Within WC, AlGa₇Zn₄ (space group Amm2) is found to have a conventional cell volume of 429.1 Å³ and a number of formula units Z of 2.
Cd₂SSe (space group P6₃mc) was studied in PET-OMAD-S (machine-learned potential), where its conventional cell volume equals 211.1 Å³ and its number of formula units Z equals 2.
Within HSE06, RbSb (space group P212121) is found to have a conventional cell volume of 701.9 Å³ and a number of atoms in the cell of 16.
Within r2SCAN+U, WAg₄O₅ (space group I-4) is found to have a conventional cell volume of 338.6 Å³ and a number of atoms in the cell of 20.
Al₄PAs₃ (space group P-4m2) was studied in PET-OMat-S (machine-learned potential), where its conventional cell volume equals 182.7 Å³, its number of atoms in the cell equals 8 and its volume per atom equals 22.84 Å³.
Within HSE06, B82-Zr2Al (space group P63/mmc) is found to have a conventional cell volume (6 atoms) of 122.9 Å³.
Within mBEEF, Ta₄Ti (space group R-3m) is found to have a conventional cell volume (hexagonal axes) of 257.1 Å³, a number of atoms in the cell of 15 and a volume per atom of 17.14 Å³.
Ga₃Mg₉Sr (space group C2/m) was studied in r2SCAN, where its conventional cell volume (Z = 2) equals 574.9 Å³.
Within PBEsol, In₂Al₃N₃Sb₂ (space group Cm) is found to have a conventional cell volume of 368.6 Å³, a number of atoms in the cell of 20 and a volume per atom of 18.43 Å³.
Within PBEsol, lithium iodide (space group Fm-3m) is found to have a conventional cell volume (Z = 4) of 205.8 Å³ and a volume per atom of 25.72 Å³.
TiNiB3 (space group Cmcm) was studied in r2SCAN, where its conventional cell volume (Z = 4) equals 166.2 Å³.
Ga₂CdTe₂Se₂ (space group C2) was studied in SevenNet-l3i5 (machine-learned potential), where its conventional cell volume (14 atoms) equals 428.1 Å³.
Within HSE06, copper(I) selenocyanate (space group R3m) is found to have a conventional cell volume (hexagonal axes) of 246.1 Å³, a number of atoms in the cell of 12 and a volume per atom of 20.51 Å³.
La10OSe14 (space group I41/acd) was studied in optB88-vdW, where its conventional cell volume equals 5396 Å³ and its number of atoms in the cell equals 200.
Al₂Ru₂TaGe (space group I4/mmm) was studied in HISS+SOC, where its conventional cell volume equals 336.9 Å³, its number of formula units Z equals 4 and its volume per atom equals 14.04 Å³.
Within r2SCAN, V₄Pb₃Ba₃O₁₆ (space group R-3m) is found to have a conventional cell volume (hexagonal axes, Z = 3) of 1186 Å³.
Within PBEsol, Mg5BeS3Te3 (space group Cm) is found to have a conventional cell volume of 609.8 Å³ and a number of atoms in the cell of 24.
WTeMoO9 (space group P3m1) was studied in PET-OMat-S (machine-learned potential), where its conventional cell volume equals 168.0 Å³, its number of atoms in the cell equals 12 and its volume per atom equals 14.00 Å³.
Within HSEsol, Cs₄Sb₂Br₃Cl₉ (space group R3m) is found to have a conventional cell volume (hexagonal axes) of 1746 Å³ and a number of formula units Z of 3.
HgMgO₂ (space group R-3m) was studied in LAK, where its conventional cell volume (hexagonal axes) equals 165.5 Å³ and its number of formula units Z equals 3.
Within MACE-MPA-0 (machine-learned potential), Si₄GeSn₃ (space group P2) is found to have a conventional cell volume of 207.2 Å³ and a number of atoms in the cell of 8.
Within HSE06, Cd₂MgSe₃ (space group C2) is found to have a conventional cell volume of 596.3 Å³ and a number of atoms in the cell of 24.
ZrAg₁₆Si₇S₂₄ (space group P1) was studied in r2SCANh, where its conventional cell volume equals 1048 Å³, its number of formula units Z equals 1 and its volume per atom equals 21.84 Å³.
Ca₃Na₁₃C₂P₂ (space group P4/mmm) was studied in r2SCAN, where its conventional cell volume (Z = 1) equals 656.4 Å³.